DFT results

Q: What does r²SCAN give for the Mössbauer hyperfine parameters of 193Ir in Sc₂IrCu (space group P4/mmm, tetragonal)?
A: The isomer shift against Ir metal (Ir) is 1.84 mm/s.

Task: estimate the r2SCAN+rVV10 result for the 193Ir Mössbauer spectrum of Na3IrBr6 (space group P21/c).
Answer: isomer shift against Ir metal (Ir) -2.07 mm/s

Task: estimate the r2SCAN+rVV10 result for the Mössbauer hyperfine parameters of 193Ir in La₈Ir₃AuTe₄ (space group R3̄m, rhombohedral).
Answer: isomer shift against Ir metal (Ir) 3.64 mm/s

Task: estimate the r²SCAN result for the Mössbauer hyperfine parameters of 193Ir in TiTaCo₂Ir₂Zn₂ (space group P4̄m2, tetragonal).
Answer: isomer shift against Ir metal (Ir) 1.08 mm/s

Task: estimate the r²SCAN result for the Mössbauer hyperfine parameters of 193Ir in Zr₂IrPt₃Si₄ (space group P4̄m2, tetragonal).
Answer: isomer shift against Ir metal (Ir) -0.18 mm/s

Q: What does r²SCAN give for the 193Ir Mössbauer spectrum of SrY2Ir2 (space group I4/mmm)?
A: The isomer shift against Ir metal (Ir) is 2.40 mm/s.